compound  symmetry  functional  remark  mixing enthalpy with respect to Pm-3n Mo3Pt and Pm-3n Ta3Pt [meV atom⁻¹]
PtMo2Ta  Ama2  GGA-PBEsol  doubtful  -29.91